compound  space group  system  method  remark  formation energy with Fermi level in mid gap [eV]
Cs2Ac2ZrSe6  C2/m  Se vacancy, site 8j at 0.21 0.15 0.69, in the growth that favours it most  r2SCAN+rVV10 with HSE06 band edges  further charges may be stable  1.27
S1 Se1 Zn2  No. 156  sulfur antisite on the selenium site, in the growth environment that most promotes this defect  r2SCAN with HSE06 band edges  -  -0.05
Be1 C1 N2  No. 122  nitrogen self-interstitial, at the chemical potentials of the host's decomposition phases  r2SCAN with HSE06 band edges  -  3.74
lithiowodginite (LiTa₃O₈)  -  substitutional chlorine impurity at the oxygen site, 8f site at (0.15, 0.05, 0.06), most favorable growth conditions for the defect  r2SCAN with HSE06 band edges  -  -0.19
alpha-silver antimony sulfide  No. 15  hydrogen interstitial defect, in the growth environment that most promotes this defect  r2SCAN with HSE06 band edges  -  1.21
Cd1 Mg2 Te3  No. 9  substitutional lithium impurity at the magnesium site, Wyckoff position 4a at (0.0, 0.25, 0.5), chemical potentials most favourable to the defect  r2SCAN+rVV10 with HSE06 band edges  further charges may be stable  0.20
In2 Se2 Te1  No. 109  substitutional fluorine impurity at the selenium site, in the growth environment that most promotes this defect  r2SCAN+rVV10 with HSE06 band edges  -  1.07
orthorhombic perovskite SZO  No. 62  substitutional lanthanum impurity at the strontium site, in the growth environment that most promotes this defect  r2SCAN with HSE06 band edges  further charges may be stable  -2.02
alpha-gallium phosphate  No. 152  substitutional zinc impurity at the gallium site, in the growth environment that most promotes this defect  r2SCAN with HSE06 band edges  further charges may be stable  0.47
Ca2 H1 Na1 O9 Si3  No. 2  substitutional nitrogen impurity at the oxygen site, Wyckoff 2i, x = 0.23, y = 0.59, z = 0.6, growth conditions giving the defect its lowest formation energy  r2SCAN with HSE06 band edges  -  3.10
gittinsite (CaZrSi₂O₇)  -  substitutional phosphorus impurity at the silicon site, in the growth environment that most promotes this defect  r2SCAN with HSE06 band edges  -  -0.05
O8 Sn3 Ti1  No. 71  hydrogen interstitial defect, in the growth environment that most promotes this defect  r2SCAN with HSE06 band edges  further charges may be stable  -0.11